Formula; Space group; Theory; Result
CoPtF6; P-31c; r2SCAN+U; "elastic stiffness C11 84.4 GPa; elastic stiffness C12 38.8 GPa; elastic stiffness C13 50.4 GPa; elastic stiffness C33 102 GPa; elastic stiffness C44 44.0 GPa; elastic stiffness C15 -1.3 GPa"
triclinic Ag2 Cl6 Ru1; P-1; r2SCAN+rVV10; theoretical band gap 0.21 eV